DFT results

Ba6SnNb4O18 in R-3m, Nb on Sn's site / HSE06 / donor level (+1/0) above E_v: 3.82 eV / donor level (+1/0) below E_c: 0.95 eV / acceptor level (0/-1) above E_v: 3.95 eV / acceptor level (0/-1) below E_c: 0.82 eV
rhombohedral LaOF, V(O) / r2SCAN with HSE06 band edges (remark: further charges may be stable) / double donor level (+2/+1) above E_v: 3.50 eV / double donor level (+2/+1) below E_c: 2.35 eV / donor level (+1/0) above E_v: 4.62 eV / donor level (+1/0) below E_c: 1.23 eV
Ti₃Mg₂O₈ in P6₃mc, Nb(Ti) / r2SCAN with HSE06 band edges (remark: further charges may be stable) / donor level (+1/0) above E_v: 3.50 eV / donor level (+1/0) below E_c: 0.89 eV
BiCa₂F in P2₁/c, C(Bi) / r2SCAN+rVV10 with HSE06 band edges (remark: further charges may be stable) / acceptor level (0/-1) above E_v: 0.47 eV / acceptor level (0/-1) below E_c: 1.09 eV